DFT results

r2SCAN meta-GGA gives NbSrO$_2$ (space group P$\bar{1}$, #2) a volume of the unit cell of 1025 Å³ and a number of formula units Z of 16.

SevenNet-0 (machine-learned potential) predicts that Ti$_5$Si (space group R32, #155) has a volume of the unit cell (hexagonal axes) of 292.9 Å³ and a number of atoms in the cell of 18.

DFT (PBE) predicts that half-Heusler HfPtGe (space group F-43m) has a volume of the unit cell of 236.2 Å³ and a number of formula units Z of 4.

r2SCAN meta-GGA gives KCO$_5$N (space group P1, #1) a volume of the unit cell of 127.8 Å³ and a number of formula units Z of 1.

r²SCAN+U predicts that Co$_2$Gd$_2$SrO$_7$ (space group P2$_1$, #4) has a volume of the unit cell (48 atoms) of 582.2 Å³ and a volume per atom of 12.13 Å³.

HSEsol gives Zn$_2$MgGe$_3$As$_6$ (space group C2, #5) a volume of the unit cell (Z = 2) of 545.5 Å³ and a volume per atom of 22.73 Å³.

r2SCAN meta-GGA predicts that Y2AgGa (space group Fm-3m) has a volume of the unit cell (Z = 4) of 375.2 Å³ and a volume per atom of 23.45 Å³.

DFT (PBE) gives Hf5CP3N (space group Cm) a volume of the unit cell (Z = 2) of 317.1 Å³.

r2SCAN meta-GGA predicts that Pt4Cu (space group I4/m) has a volume of the unit cell of 146.3 Å³ and a number of atoms in the cell of 10.

r2SCAN meta-GGA predicts that CuBiBaF$_7$ (space group P2/c, #13) has a volume of the unit cell (Z = 4) of 581.6 Å³ and a volume per atom of 14.54 Å³.

DFT (PBEsol) predicts that InCdBiBr6 (space group P312) has a volume of the unit cell of 314.2 Å³ and a number of formula units Z of 1.

r2SCAN meta-GGA gives ScBiTe$_3$ (space group R3m, #160) a volume of the unit cell (hexagonal axes) of 501.0 Å³ and a number of formula units Z of 3.

DFT (PBEsol) gives Al$_2$AgCuS$_3$Te (space group Cm, #8) a volume of the unit cell (Z = 2) of 338.7 Å³ and a volume per atom of 21.17 Å³.

r2SCAN meta-GGA predicts that CeClF$_3$ (space group C2/m, #12) has a volume of the unit cell of 353.4 Å³, a number of formula units Z of 4 and a volume per atom of 17.67 Å³.

DFT (PBEsol) gives MgTa$_2$O$_6$ (magnesium tantalate) (space group C2/m, #12) a volume of the unit cell of 221.9 Å³, a number of formula units Z of 2 and a volume per atom of 12.33 Å³.

r²SCAN+rVV10 predicts that MgTlBr$_3$ (space group Pnma, #62) has a volume of the unit cell (Z = 4) of 569.6 Å³.

r2SCAN meta-GGA gives Sn$_2$In$_3$CoCa$_3$ (space group P$\bar{6}$2m, #189) a volume of the unit cell of 222.6 Å³ and a number of atoms in the cell of 9.

DFT (PBEsol) gives TiWHfN$_3$ (space group P$\bar{3}$m1, #164) a volume of the unit cell (Z = 2) of 122.5 Å³.

r²SCAN0 gives Mo$_3$Zn$_2$O$_8$ (space group P6$_3$mc, #186) a volume of the unit cell of 280.0 Å³ and a number of formula units Z of 2.

HSEsol predicts that Rb$_3$Sb$_2$Br$_9$ (space group P$\bar{3}$m1, #164) has a volume of the unit cell (Z = 1) of 503.6 Å³ and a volume per atom of 35.97 Å³.

MACE-MPA-0 (machine-learned potential) gives AgCeOS (space group P4/nmm, #129) a volume of the unit cell (Z = 2) of 143.0 Å³ and a volume per atom of 17.87 Å³.

DFT (PBEsol) gives HgO (mercury(II) oxide) (space group Pmmn, #59) a volume of the unit cell (Z = 6) of 211.3 Å³.

HSE06 hybrid DFT predicts that GaNiIrLi (space group Imm2, #44) has a volume of the unit cell of 96.50 Å³ and a number of atoms in the cell of 8.

rVV10 gives Sn$_2$Se$_3$ (tin sesquiselenide) (space group R$\bar{3}$m, #166) a volume of the unit cell (hexagonal axes, Z = 3) of 408.0 Å³.